strontium bismuth aluminum sulfide (SrBiAlS4) (#11); r2SCAN+rVV10; magnitude of the Bi quadrupole coupling constant: 302 MHz; Bi NQR frequency ν_NQR (highest line): 50.0 MHz; aluminum electric field gradient (Vzz): -0.67 ×10²¹ V/m²; electric field gradient asymmetry η at the aluminum nucleus: 0.18; magnitude of the Al quadrupole coupling constant: 2.37 MHz; Al NQR frequency ν_NQR (highest line): 0.706 MHz
Ti-Mn-Pt compound Ti2MnPt (#123); r2SCAN; magnitude of the Mn quadrupole coupling constant: 8.92 MHz; Mn NQR frequency ν_NQR (highest line): 2.68 MHz
Ti4AuSbN2 (P-6m2); r2SCAN; magnitude of the N quadrupole coupling constant: 0.169 MHz; N NQR frequency ν_NQR (highest line): 0.126 MHz
La-Zn-Ga-Al compound La2ZnGa4Al3 (#115); r2SCAN; magnitude of the Zn quadrupole coupling constant: 9.19 MHz; Zn NQR frequency ν_NQR (highest line): 2.76 MHz